When CdTe (at 6 GPa) is calculated with PBEsol, the birefringence (extraordinary less ordinary index) is 0.000. When Ba3SrF8 (Pm-3m) is calculated with PBEsol, the birefringence (extraordinary less ordinary index) is 0.000.